LiY₂FeO₆ in P2₁/c, #14 by DFT (PBE) → unit cell volume (20 atoms) 216.0 Å³, volume per atom 10.80 Å³
KCrSn₂Cl₈ in P1̄, #2 by r²SCAN+U+rVV10 → cell volume 316.2 Å³, number of atoms in the cell 12, volume per atom 26.35 Å³
LiInSi in F4̄3m, #216 by MS2 → unit cell volume 240.3 Å³, number of atoms in the cell 12
CsRuO₂ in I4̄2d, #122 by r2SCAN meta-GGA → cell volume 297.9 Å³, number of atoms in the cell 16, volume per atom 18.62 Å³
KLaTc₂O₆ in P4/mmm, #123 by r2SCAN meta-GGA → cell volume V (10 atoms) 124.3 Å³
La₃Fe₂B₂N₃ in I4/mmm, #139 by PET-OMat-S (machine-learned potential) → conventional cell volume 285.7 Å³, number of atoms in the cell 20
L12 Ni₃Fe in Pm3̄m, #221 by DFT-LDA → unit cell volume 40.96 Å³, number of atoms in the cell 4
Nb5Se2 in I4/mmm by r²SCAN+D3(BJ) → cell volume 259.9 Å³, number of atoms in the cell 14
ScPd2Ga7 in I4/mmm by SevenNet-0 (machine-learned potential) → conventional cell volume 355.3 Å³, number of atoms in the cell 20, volume per atom 17.77 Å³
Cs₄CuO₄ in P4̄3m, #215 by r2SCAN meta-GGA → volume of the conventional unit cell (Z = 1) 233.3 Å³
cubic perovskite BaNbO₃ by r²SCAN+rVV10 → unit cell volume (Z = 1) 70.27 Å³, volume per atom 14.05 Å³
CsAlSe₂ in C2/c, #15 by SOGGA → conventional cell volume 524.7 Å³, number of formula units Z 4
CdHg₂S₃ in Cmc2₁, #36 by DFT-LDA → conventional cell volume (24 atoms) 590.4 Å³
ScCu₂Au₂Sn in Imm2, #44 by r2SCAN meta-GGA → cell volume V (Z = 2) 205.9 Å³, volume per atom 17.16 Å³
TiCrO₃ in R32, #155 by DFT (PBE) → unit cell volume (hexagonal axes) 304.4 Å³, number of formula units Z 6
GeBi₂Sb₂Te₇ in P3m1, #156 by rVV10 → unit cell volume 407.3 Å³, number of formula units Z 1
Pt5Cu3 in R-3m by BEEF-vdW → unit cell volume (hexagonal axes) 353.8 Å³, number of atoms in the cell 24
RhO2 in P42/mnm by DFT (PBEsol) → cell volume 61.83 Å³, number of formula units Z 2
CrCoSi in Pnma by r2SCAN meta-GGA → unit cell volume 143.5 Å³, number of atoms in the cell 12
CoNi₂ in Fmmm, #69 by r2SCAN meta-GGA → unit cell volume 126.8 Å³, number of formula units Z 4
2H-Ge by GFN1-xTB (tight binding) → unit cell volume (4 atoms) 97.37 Å³
CsAlBiH in P3m1, #156 by PET-MAD-S 1.6 (machine-learned potential) → volume of the conventional unit cell 120.9 Å³, number of formula units Z 1
La₃Tl₃Se₂STe₃ in Cm, #8 by DFT-LDA → unit cell volume (Z = 2) 763.4 Å³, volume per atom 31.81 Å³
HfTiN₂ in P3̄m1, #164 by r2SCAN meta-GGA → volume of the unit cell 84.58 Å³, number of formula units Z 2, volume per atom 10.57 Å³
CaNiGe in P2₁/c, #14 by r2SCAN meta-GGA → unit cell volume (Z = 4) 230.6 Å³
Zn₈S₇Te in P3m1, #156 by Stillinger-Weber (force field) → volume of the unit cell (16 atoms) 337.9 Å³, volume per atom 21.12 Å³
Si₄CSn₃ in P4̄m2, #115 by DFT (PBEsol) → unit cell volume (Z = 1) 174.0 Å³, volume per atom 21.75 Å³
W3Cr5 in Amm2 by r2SCAN meta-GGA → unit cell volume 444.2 Å³, number of atoms in the cell 32
Y₅HfN₆ in C2/m, #12 by r2SCAN meta-GGA → unit cell volume (Z = 2) 335.8 Å³
Ag₂ZnSiTe₄ in I4̄, #82 by DFT-LDA → unit cell volume (16 atoms) 444.9 Å³, volume per atom 27.80 Å³
Hg₄Se₃Te in Amm2, #38 by SevenNet-l3i5+D3(BJ) (machine-learned potential) → unit cell volume (16 atoms) 496.9 Å³
InAl₅N₆ in P3m1, #156 by DFT (PBEsol) → cell volume 135.1 Å³, number of formula units Z 1